When the point defect Au_{Ni} (site 1 of 2) in Zr2Ni2P3 (space group No. 2) (sublattice concentration 1/8) is calculated with DFT (PBEsol), the substitutional energy is 1.83 eV.